Simulation summary

Within r2SCAN meta-GGA, PdSnF6 (space group R-3) (remark: the magnetic order is undecided) is found to have a net moment per formula unit of 2.0 μB.
Within r2SCAN+rVV10, PbVNAs (space group P3m1) (remark: another spin order may be lower) is found to have a net moment per formula unit of 1.25 μB.
Within GGA-PBEsol, MnFe5 (space group P2/m) (remark: another spin order may be lower) is found to have a net moment per formula unit of 11.21 μB.
Within r2SCAN+rVV10, SrPdO3 (space group Pnma) is found to have a net moment per formula unit of 0.00 μB.
Within r2SCAN meta-GGA, PtAuInBi (space group P3m1) is found to have a net moment per formula unit of 0.00 μB.
Ga6SnO10F2 (space group Cm) was studied in rev-vdW-DF2, where its net moment per formula unit equals 0.00 μB.
Within r2SCAN+rVV10, MnFe2NiGe2 (space group P3m1) (remark: another spin order may be lower) is found to have a net moment per formula unit of 7.51 μB.
Mn2Ti2O5Br2 (space group I4/mmm) was studied in r2SCAN+U+rVV10, where its net moment per formula unit equals 0.00 μB.
Cu2O(PO4) (space group Pnnm) was studied in r2SCAN meta-GGA, where its net moment per formula unit equals 0.00 μB.
Within PBE+D3(BJ), BiVTe4 (space group P-6m2) (remark: another spin order may be lower) is found to have a net moment per formula unit of 0.85 μB.
Cs2SnWN4 (space group I-4) was studied in r2SCAN+rVV10, where its net moment per formula unit equals 0.00 μB.
BaMnPF (space group P4/nmm) was studied in r2SCAN meta-GGA, where its net moment per formula unit equals 0.00 μB.